* lanthanum telluride La5Te7 [P-1, No. 2]: r2SCAN+rVV10 unit-cell volume 470.8 Å³, number of formula units Z 1
* Y2Zn4ThO4S5 [P-4m2, No. 115]: r2SCAN volume of the conventional unit cell 284.0 Å³, number of atoms in the cell 16
* Rb2TlCO3F [P2_1/m, No. 11]: PBEsol unit-cell volume (Z = 2) 298.5 Å³
* LiTi13Al26 intermetallic [Pmmm, No. 47]: r2SCAN unit cell volume (80 atoms) 1259 Å³
* HfNi6Zn intermetallic [P-6m2, No. 187]: MACE-MPA-0 (machine-learned potential) unit-cell volume 98.09 Å³, number of formula units Z 1
* barium tungsten nitride BaWN3 [C2/m, No. 12]: HSE06 unit cell volume (Z = 4) 335.2 Å³
* Hg2AsI [Pmma, No. 51]: r2SCAN+D4 volume of the conventional unit cell 530.1 Å³, number of atoms in the cell 16, volume per atom 33.13 Å³
* Ta3TiW2Pt2 [I4mm]: mBEEF conventional cell volume 255.8 Å³, number of atoms in the cell 16
* NaO [P63/mmc]: PBEsol volume of the conventional unit cell 99.00 Å³, number of atoms in the cell 8, volume per atom 12.38 Å³
* Mn3GeO6 [R3]: HSE06 unit cell volume (hexagonal axes) 309.0 Å³, number of atoms in the cell 30
* Rh3Cu7 [C2/m]: r2SCAN volume of the conventional unit cell 245.3 Å³, number of atoms in the cell 20
* In4GaP4As [Imm2, No. 44]: SCAN unit cell volume (20 atoms) 497.9 Å³